First-principles data

| Compound | Space group | Method | Result |
|---|---|---|---|
| weberite-type Ba2O7U2 | - | r2SCAN+U | mean phonon frequency (Ba) 92 cm-1; mean phonon frequency (U) 151 cm-1; mean phonon frequency (O) 345 cm-1 |
| Sr4GeN4 | C2/c | r²SCAN | mean phonon frequency (Sr) 136 cm-1; mean phonon frequency (Ge) 248 cm-1; mean phonon frequency (N) 399 cm-1 |
| AlSe | C2/m, monoclinic | r2SCAN+rVV10 | mean phonon frequency (Al) 288 cm-1; mean phonon frequency (Se) 143 cm-1 |
| L12 GeMn3 | Pm-3m, cubic | r²SCAN | mean phonon frequency (Mn) 192 cm-1; mean phonon frequency (Ge) 161 cm-1 |
| Cu2F8Sr | I-4, tetragonal | r²SCAN | mean phonon frequency (Sr) 118 cm-1; mean phonon frequency (Cu) 288 cm-1; mean phonon frequency (F) 311 cm-1 |
| Ca3N7P3 | P2/c, monoclinic | r²SCAN | mean phonon frequency (Ca) 182 cm-1; mean phonon frequency (P) 583 cm-1; mean phonon frequency (N) 594 cm-1 |
| Ba2TmCu3O6 | P4/mmm | r²SCAN | mean phonon frequency 263 cm-1; Debye temperature of the mean phonon frequency 505 K; widest phonon gap 0 cm-1; zero point energy 49.0 meV/atom; isochoric specific heat at 298 K 0.348 J/(g K) |
| As2CuMgO7 | P21/c, monoclinic | r²SCAN | mean phonon frequency (Cu) 194 cm-1; mean phonon frequency (Mg) 298 cm-1; mean phonon frequency (As) 332 cm-1; mean phonon frequency (O) 471 cm-1 |